Calculated properties

compound; symmetry; system; functional; epitaxial strain on MgO(111) (best simple match) [%]; in-plane strain for the best match to the MgO(111) substrate without symmetry breaking [%]; in-plane strain for the best simple symmetry-conserving match to (111)-oriented MgO [%]; minimum matching area on MgO(111) within 2% lattice mismatch [Å²]
K2NaLiNb4O8; P-3m1; substrate: MgO(111); r²SCAN+rVV10; 0.10; 0.10; 0.10; 8